At the spin-polarised G₀W₀@r2SCAN level, copper(II) metavanadate in P$\bar{1}$ (start: r²SCAN) shows an E(lowest empty d) − E$_{CBM}$ (G0W0, r2SCAN starting point) of 0.00 eV.